First-principles data

## Hf6AlSiC4 (space group P-6m2)
GGA-PBEsol results
unit cell volume: 175.1 Å³
number of formula units Z: 1
volume per atom: 14.59 Å³

## InAl3As4 (space group P2/c)
MACE-MPA-0 (machine-learned potential) results
unit cell volume (16 atoms): 315.3 Å³
volume per atom: 19.70 Å³

## Ag2RaSiS4 (space group I-42m)
PBEsol+SOC results
unit cell volume: 364.7 Å³
number of formula units Z: 2

## NaInTe2 (space group R-3m)
vdW-DF2 results
unit cell volume (hexagonal axes, Z = 3): 410.1 Å³